Within OFR2, HfS3TeZr (P3m1, no. 156) (+1% (0001) biaxial strain) is found to have a density of states within about 0.2 eV of the Fermi level of 0.218 states/eV per atom. Within r2SCAN+rVV10, Bi2O21S6 (P-1, no. 2) is found to have a shear modulus of 20.3 GPa, a Young's modulus of 51.6 GPa, a Poisson ratio of 0.27, a density of 4.16 g/cm³, a hydrostatic bulk modulus of 34.5 GPa and a universal anisotropy index of 1.1. The 99Ru Mössbauer spectrum of P2Ru4Y (P4_2/mnm, no. 136) was studied in r2SCAN, where its isomer shift against Ru metal (Ru) equals -0.27 mm/s, its quadrupole coupling (Ru) equals -0.30 mm/s, its field gradient Vzz (Ru) equals -3.94 ×10²¹ V/m² and its field gradient's asymmetry (Ru) equals 0.29. MnNiZn2 (I4/mmm, no. 139) was studied in r2SCAN, where its electrons per atom (filled shells, Mn 3d) equals 5.8, its band centre from the Fermi level (filled shells, Mn 3d) equals -3.19 eV, its electrons per atom (filled shells, Ni 3d) equals 9.0, its band centre from the Fermi level (filled shells, Ni 3d) equals -2.06 eV, its electrons per atom (filled shells, Zn 3d) equals 10 and its band centre from the Fermi level (filled shells, Zn 3d) equals -7.73 eV.